{"formula": "PbSnSb2Te2", "sg": "P3m1", "xc": "r²SCAN+rVV10", "cell volume (Z = 1) [Å³]": 195.3}
{"formula": "WSr₂O₅", "sg": "C2/m", "xc": "HSE06", "volume of the conventional unit cell [Å³]": 434.2, "number of formula units Z": 4}
{"formula": "AuGa2Te4", "sg": "I4/m", "xc": "r²SCAN", "cell volume [Å³]": 428.0, "number of atoms in the cell": 14, "volume per atom [Å³]": 30.57}
{"formula": "Sn₂Pb₂S₃Se", "sg": "Cm", "xc": "LDA", "unit cell volume [Å³]": 402.2, "number of formula units Z": 2}
{"formula": "Mg₆Sb₃As", "sg": "R3̄m", "xc": "PBEsol", "unit-cell volume (hexagonal axes) [Å³]": 820.4, "number of formula units Z": 3}
{"formula": "Cu₅Ta₄", "sg": "I4/mmm", "xc": "PBEsol", "unit-cell volume [Å³]": 259.8, "number of formula units Z": 2}
{"formula": "CdGe₂O₅", "sg": "C2/c", "xc": "HSE06", "conventional cell volume [Å³]": 364.7, "number of formula units Z": 4}
{"formula": "Al₂KSbO₆", "sg": "Pna2₁", "xc": "r²SCAN", "cell volume V [Å³]": 1017, "number of atoms in the cell": 80}
{"formula": "ScCs₂Cl₅", "sg": "P4/mmm", "xc": "r²SCAN", "unit cell volume (Z = 1) [Å³]": 285.3}
{"formula": "ThLa₄", "sg": "P3̄m1", "xc": "r²SCAN", "unit cell volume (Z = 1) [Å³]": 181.4, "volume per atom [Å³]": 36.27}
{"formula": "SnCa₂SrO", "sg": "P4/mmm", "xc": "r²SCAN", "conventional cell volume [Å³]": 120.2, "number of formula units Z": 1}
{"formula": "Zn₂MnBa₂As₂O₂", "sg": "I4/mmm", "xc": "r²SCAN+rVV10", "unit cell volume (18 atoms) [Å³]": 341.6, "volume per atom [Å³]": 18.98}
{"formula": "Mg₃BeS₃Se", "sg": "R3m", "xc": "r²SCAN", "volume of the unit cell (hexagonal axes) [Å³]": 514.2, "number of atoms in the cell": 24}
{"formula": "Nb₃Ge₅As", "sg": "C2", "xc": "rev-vdW-DF2", "unit cell volume [Å³]": 302.6, "number of formula units Z": 2, "volume per atom [Å³]": 16.81}
{"formula": "Rb4In2Te5", "sg": "P-1", "xc": "r²SCAN+rVV10", "cell volume V (Z = 2) [Å³]": 919.4}
{"formula": "MgMoO4", "sg": "R-3c", "xc": "r²SCAN", "cell volume (hexagonal axes, 108 atoms) [Å³]": 1615}
{"formula": "GaZn₂MgCa", "sg": "I4̄m2", "xc": "PBEsol", "cell volume V [Å³]": 198.8, "number of atoms in the cell": 10}
{"formula": "Ni2Se3", "sg": "R-3c", "xc": "PET-OMat-S (machine-learned potential)", "unit cell volume (hexagonal axes) [Å³]": 523.2, "number of atoms in the cell": 30}
{"formula": "BaMgSi", "sg": "P63/mmc", "xc": "r²SCAN", "volume of the conventional unit cell [Å³]": 183.4, "number of formula units Z": 2}
{"formula": "Cs3Mg2HgCl9", "sg": "P-3m1", "xc": "r²SCAN+rVV10", "unit cell volume [Å³]": 402.6, "number of atoms in the cell": 15}
{"formula": "β-V₂O₅", "xc": "PET-MAD-S 1.6+D3(BJ) (machine-learned potential)", "cell volume [Å³]": 156.8, "number of atoms in the cell": 14}
{"formula": "ilmenite BiNaO₃", "xc": "CHGNet 0.3.0 (machine-learned potential)", "conventional cell volume (hexagonal axes) [Å³]": 456.1, "number of formula units Z": 6}
{"formula": "HfTa2Si2", "sg": "P4/mbm", "xc": "PBEsol", "unit cell volume [Å³]": 160.3, "number of atoms in the cell": 10}
{"formula": "Sn₂SrBaS₆", "sg": "P6̄m2", "xc": "PBEsol", "conventional cell volume [Å³]": 247.7, "number of atoms in the cell": 10, "volume per atom [Å³]": 24.77}
{"formula": "TiS", "sg": "P-62m", "xc": "SCAN", "unit cell volume (Z = 3) [Å³]": 100.8}
{"formula": "Ba₄H₄At₃I", "sg": "I4mm", "xc": "PET-MAD-S 1.6 (machine-learned potential)", "unit cell volume [Å³]": 747.8, "number of atoms in the cell": 24}
{"formula": "GaAl₃AsSb₃", "sg": "Pmm2", "xc": "PET-MAD-S 1.6 (machine-learned potential)", "unit cell volume [Å³]": 221.6, "number of formula units Z": 1}
{"formula": "HfTe₄", "sg": "P4/mcc", "xc": "HISS", "unit cell volume [Å³]": 315.5, "number of formula units Z": 2}
{"formula": "Co4As2P2SeS3", "sg": "P1", "xc": "PET-OMat-S (machine-learned potential)", "cell volume V (12 atoms) [Å³]": 170.5, "volume per atom [Å³]": 14.21}
{"formula": "ZrSi3O8", "sg": "Cmmm", "xc": "rigid-ion Morse (force field)", "cell volume V (Z = 2) [Å³]": 226.0}
{"formula": "PbSiCTe", "sg": "R3m", "xc": "rVV10", "unit-cell volume (hexagonal axes) [Å³]": 328.0, "number of formula units Z": 3, "volume per atom [Å³]": 27.33}
{"formula": "Cd₃P₂", "sg": "Pn3̄m", "xc": "PET-OMat-S (machine-learned potential)", "unit cell volume [Å³]": 247.2, "number of atoms in the cell": 10, "volume per atom [Å³]": 24.72}